MnFeF4 (Pnc2) | r²SCAN+U shifted to the HSE06 gap | onset of direct absorption at 1 per μm: 5.19 eV | calculated onset above band gap: 1.70 eV | onset of direct absorption at 10 per μm: 6.63 eV | direct absorption at 589 nm: 0.00 per μm | efficiency of an ideal solar cell 0.5 μm thick by direct absorption: 0.0 %